Q: What does r2SCAN+rVV10 give for BiInS3 (P21/m)?
A: The total spin moment is 0.00 μB/formula unit.

Task: estimate the r2SCAN+rVV10 result for trigonal In₃AsSe₂ (P3m1).
Answer: magnetic moment per formula unit 0.00 μB

Task: estimate the r²SCAN result for Cs4MgS3 (P-1).
Answer: total spin moment 0.00 μB/formula unit

Task: estimate the r²SCAN result for CaPdF4 (I4/mcm).
Answer: net moment per formula unit 0.00 μB

Task: estimate the r2SCAN+U result for LaMnO3 (Pnma).
Answer: M_tot 4.0 μB per formula unit

Task: estimate the r2SCAN+rVV10 result for PtTe (P63/mmc).
Answer: net moment per formula unit 0.00 μB

Q: What does vdW-DF2 give for TiMoAl4 (F222)?
A: The total magnetization per formula unit is 0.23 μB.

Task: estimate the r2SCAN+rVV10 result for K6TaAs4 (P63mc).
Answer: net magnetic moment 1.00 μB/formula unit

Q: What does r²SCAN give for tetragonal potassium barium ruthenium hydride (KBaRuH₆) (I4̄m2) (remark: the magnetic order is undecided)?
A: The total spin moment is 1.00 μB per formula unit.

Q: What does r2SCAN+U give for scheelite-type BaWO₄ (I4₁/a)?
A: The magnetic moment is 0.00 μB/formula unit.

Task: estimate the rVV10 result for monoclinic iron nickel selenide (FeNiSe₄) (C2/m) (remark: other calculations of this phase find no net moment).
Answer: net magnetic moment 1.38 μB/formula unit

Q: What does r²SCAN give for Fe4Co4PtNi (Amm2) (remark: another spin order may be lower)?
A: The net magnetic moment is 19.40 μB per formula unit.

Task: estimate the r²SCAN result for hexagonal lanthanum tantalum nickel silicide (LaTaNi₂Si₂) (P6₃/mmc).
Answer: net moment 0.00 μB/formula unit

Q: What does r²SCAN give for orthorhombic Sc₃Ni₂Os₄ intermetallic (Cmcm) (remark: the magnetic order is undecided)?
A: The total spin moment per formula unit is 0.50 μB.

Task: estimate the BEEF-vdW result for hexagonal erbium palladium silicide (Er₆Pd₂Si) (P6̄2m) (remark: 4f moments left out).
Answer: magnetic moment per formula unit 0.00 μB

Task: estimate the PBE result for monoclinic cesium gallium antimonide (Cs₆GaSb₃) (P2₁/m).
Answer: magnetic moment per formula unit 0.00 μB